hexagonal MoSe₂ (0001)/palmierite-type Ba₃V₂O₈ (0001) junction; r2SCAN+rVV10 with HSE06 band edges; hole barrier from MoSe₂ into Ba₃V₂O₈: 0.486 eV; electron barrier from Ba₃V₂O₈ into MoSe₂: -3.45 eV
tetragonal ZnSiAs₂ (100)/cubic CuCl (100) junction, coincidence cell 2; r2SCAN+rVV10 (remark: this method missed its lab check); hole barrier from ZnSiAs₂ into CuCl: -0.05 eV; electron barrier from CuCl into ZnSiAs₂: 0.39 eV
cubic CsAu (110)/tetragonal Cu₂CdSiTe₄ (001) junction; r2SCAN+rVV10 with HSE06 band edges; hole barrier from CsAu into Cu₂CdSiTe₄: -0.15 eV; electron barrier from Cu₂CdSiTe₄ into CsAu: -0.22 eV
monoclinic SrNb₂O₆ (010)/SiC (110) [F4̄3m] junction; r2SCAN+rVV10 with HSE06 band edges; hole barrier from SrNb₂O₆ into SiC: -2.32 eV; electron barrier from SiC into SrNb₂O₆: -0.03 eV
tetragonal ZnGeAs₂ (100)/tetragonal ZnSiAs₂ (100) junction, coincidence cell 3; HSE06 (remark: not checked against measurements); hole barrier from ZnGeAs₂ into ZnSiAs₂: 0.23 eV; electron barrier from ZnSiAs₂ into ZnGeAs₂: -0.42 eV
P63/mmc SrIn2P2(0001) on I-42d AgInSe2(110); r2SCAN+rVV10 with HSE06 band edges; hole barrier from SrIn₂P₂ into AgInSe₂: 0.63 eV; electron barrier from AgInSe₂ into SrIn₂P₂: 0.75 eV
orthorhombic La₄O₄Se₃ (110)/orthorhombic BaBr₂ (101) junction; r2SCAN+rVV10 with HSE06 band edges; hole barrier from La₄O₄Se₃ into BaBr₂: 2.06 eV; electron barrier from BaBr₂ into La₄O₄Se₃: -0.91 eV
Ia-3 Sc2O3(110) on F-43m BN(110); r2SCAN+rVV10 with HSE06 band edges; hole barrier from Sc₂O₃ into BN: -1.91 eV; electron barrier from BN into Sc₂O₃: -2.01 eV
R-3m CdCl2(0001) on R-3 NaBiO3(0001); r2SCAN+rVV10 with HSE06 band edges; hole barrier from CdCl₂ into NaBiO₃: -1.74 eV; electron barrier from NaBiO₃ into CdCl₂: 0.483 eV
tetragonal CuInSe₂ (110)/cubic GaAs (110) junction; r2SCAN+rVV10 with HSE06 band edges; hole barrier from CuInSe₂ into GaAs: -0.277 eV; electron barrier from GaAs into CuInSe₂: -0.841 eV
cubic KCl (100)/hexagonal MgTe (101̄0) junction; r2SCAN+rVV10 with HSE06 band edges; hole barrier from KCl into MgTe: -2.90 eV; electron barrier from MgTe into KCl: 0.576 eV
I4/mmm Sr4P2O(001) on R-3c AlF3(10-14), fit 3; r2SCAN+rVV10 with HSE06 band edges; hole barrier from Sr₄P₂O into AlF₃: 6.37 eV; electron barrier from AlF₃ into Sr₄P₂O: -2.47 eV
cubic ZnS (110)/monoclinic LuTaO₄ (010) junction; r2SCAN+rVV10 with HSE06 band edges; hole barrier from ZnS into LuTaO₄: 2.55 eV; electron barrier from LuTaO₄ into ZnS: 0.25 eV
trigonal ZrSe₂ (0001)/rhombohedral Sb₂Te₃ (0001) junction; r2SCAN+rVV10 with HSE06 band edges; hole barrier from ZrSe₂ into Sb₂Te₃: -0.508 eV; electron barrier from Sb₂Te₃ into ZrSe₂: 0.126 eV
F-43m InSb(110) on P42/mnm ZnF2(100); r2SCAN+rVV10 with HSE06 band edges; hole barrier from InSb into ZnF₂: 4.98 eV; electron barrier from ZnF₂ into InSb: -1.08 eV
cubic InSb (110)/tetragonal HgCdTe₂ (112) [zincblende (110)] junction, coincidence cell 3; r2SCAN+rVV10 with HSE06 band edges (remark: not checked against measurements); hole barrier from InSb into HgCdTe₂: 0.36 eV; electron barrier from HgCdTe₂ into InSb: 0.02 eV